Ti3W5 in Cmmm | HISS | V/N: 15.7 Å³ per atom
Ge₃Mn₂O₈ in C2/m | r2SCAN+U | V/N: 10.7 Å³ per atom